According to HSE06+SOC, conduction electrons in sphene (CaTiSiO₅) (C2/c, no. 15) has a thermopower at 600 K for a doping level of 1e+18 cm⁻³ of -765 μV/K, a thermopower at 600 K for a doping level of 1e+19 cm⁻³ of -567 μV/K, a thermopower at 600 K for a doping level of 1e+20 cm⁻³ of -371 μV/K and a thermopower at 600 K for a doping level of 1e+21 cm⁻³ of -191 μV/K. At the HSE06+SOC level, electrons in Sr2Zn2O2TeSe (P3m1) shows a thermopower at 600 K for a doping level of 1e+18 cm⁻³ of -415 μV/K, a thermopower at 600 K for a doping level of 1e+19 cm⁻³ of -226 μV/K and a thermopower at 600 K for a doping level of 1e+20 cm⁻³ of -78 μV/K.